First-principles data

AsGa4P3 (R3m); DFT (r2SCAN); unit cell volume (hexagonal axes, 24 atoms): 500.4 Å³